Simulation summary

## Ba2MgZn4Si3 (P-4m2)
r2SCAN meta-GGA results
reflectance (450 nm): 52 %
reflectance (550 nm): 51 %
reflectance (633 nm): 51 %
reflectance (650 nm): 51 %

## Cu2AgIn (Fm-3m)
r2SCAN meta-GGA results
reflectance (450 nm): 47 %
reflectance (550 nm): 27 %
reflectance (633 nm): 94 %
reflectance (650 nm): 94 %

## ScFeOs (Imma)
r2SCAN meta-GGA results
reflectance (450 nm): 55 %
reflectance (550 nm): 57 %
reflectance (633 nm): 60 %
reflectance (650 nm): 61 %

## CuAu3 (I4/mmm)
r2SCAN meta-GGA results
reflectance (450 nm): 47 %
reflectance (550 nm): 59 %
reflectance (633 nm): 71 %
reflectance (650 nm): 74 %

## LaYNi2Ge2 (P-3m1)
r2SCAN meta-GGA results
reflectance (450 nm): 39 %
reflectance (550 nm): 42 %
reflectance (633 nm): 62 %
reflectance (650 nm): 63 %

## ScMgIn (P63/mmc)
r2SCAN meta-GGA results
reflectance (450 nm): 59 %
reflectance (550 nm): 53 %
reflectance (633 nm): 55 %
reflectance (650 nm): 55 %

## ZrIn5 (Cm)
r2SCAN meta-GGA results
reflectance (450 nm): 71 %
reflectance (550 nm): 71 %
reflectance (633 nm): 70 %
reflectance (650 nm): 70 %

## Zn2Al7 (P-31m)
r2SCAN meta-GGA results
reflectance (450 nm): 89 %
reflectance (550 nm): 87 %
reflectance (633 nm): 85 %
reflectance (650 nm): 85 %

## Mg4Pd2Pt (R-3m)
r2SCAN meta-GGA results
reflectance (450 nm): 60 %
reflectance (550 nm): 64 %
reflectance (633 nm): 69 %
reflectance (650 nm): 71 %

## LaPtAl2Ge (I4mm)
r2SCAN meta-GGA results
reflectance (450 nm): 51 %
reflectance (550 nm): 53 %
reflectance (633 nm): 53 %
reflectance (650 nm): 53 %

## Ba5InI4 (I4/m)
r2SCAN+rVV10 results
reflectance (450 nm): 19 %
reflectance (550 nm): 27 %
reflectance (633 nm): 29 %
reflectance (650 nm): 30 %

## La8NiCu2 (C2/m)
r2SCAN meta-GGA results
reflectance (450 nm): 61 %
reflectance (550 nm): 67 %
reflectance (633 nm): 66 %
reflectance (650 nm): 66 %

## Ag3In (C2/m)
r2SCAN meta-GGA results
reflectance (450 nm): 73 %
reflectance (550 nm): 75 %
reflectance (633 nm): 76 %
reflectance (650 nm): 76 %

## YMg5Pt2 (Immm)
r2SCAN meta-GGA results
reflectance (450 nm): 65 %
reflectance (550 nm): 69 %
reflectance (633 nm): 71 %
reflectance (650 nm): 72 %

## LaPd4Pt2 (I4/mmm)
r2SCAN meta-GGA results
reflectance (450 nm): 52 %
reflectance (550 nm): 52 %
reflectance (633 nm): 55 %
reflectance (650 nm): 55 %

## SrCo2B2 (I4/mmm)
r2SCAN meta-GGA results
reflectance (450 nm): 30 %
reflectance (550 nm): 40 %
reflectance (633 nm): 44 %
reflectance (650 nm): 43 %

## ZnGa3 (P4/mmm)
r2SCAN meta-GGA results
reflectance (450 nm): 90 %
reflectance (550 nm): 88 %
reflectance (633 nm): 89 %
reflectance (650 nm): 89 %

## YNiSn4 (Cmmm)
r2SCAN meta-GGA results
reflectance (450 nm): 56 %
reflectance (550 nm): 59 %
reflectance (633 nm): 62 %
reflectance (650 nm): 62 %

## Ba2CoPdN (P4/mmm)
r2SCAN meta-GGA results
reflectance (450 nm): 46 %
reflectance (550 nm): 45 %
reflectance (633 nm): 47 %
reflectance (650 nm): 47 %

## Y8BTe3Se3 (R-3m)
r2SCAN+rVV10 results
reflectance (450 nm): 25 %
reflectance (550 nm): 29 %
reflectance (633 nm): 38 %
reflectance (650 nm): 40 %

## Sc4PtCu2Al (R-3m)
r2SCAN meta-GGA results
reflectance (450 nm): 42 %
reflectance (550 nm): 46 %
reflectance (633 nm): 50 %
reflectance (650 nm): 51 %

## ordered Sc2In0.5Al0.5N (P-6m2)
r2SCAN meta-GGA results
reflectance (450 nm): 44 %
reflectance (550 nm): 49 %
reflectance (633 nm): 47 %
reflectance (650 nm): 47 %

## LaRuPd2Al4 (R-3m)
r2SCAN meta-GGA results
reflectance (450 nm): 42 %
reflectance (550 nm): 51 %
reflectance (633 nm): 48 %
reflectance (650 nm): 48 %

## LiTeI4 (Cccm)
r2SCAN+rVV10 results
reflectance (450 nm): 39 %
reflectance (550 nm): 52 %
reflectance (633 nm): 53 %
reflectance (650 nm): 53 %